DFT results

Zr2RuZn2 (I4/mmm, No. 139)
functional: r²SCAN
unit cell volume (10 atoms): 173.7 Å³

GeTiO4 (F-43m, No. 216)
functional: PBE+U
unit cell volume (24 atoms): 558.0 Å³

Mn3In2TeO12 (C2, No. 5)
functional: r²SCAN
cell volume V: 390.6 Å³
number of formula units Z: 2

tetragonal BaNi2P4
functional: HSE06
unit-cell volume (Z = 2): 242.9 Å³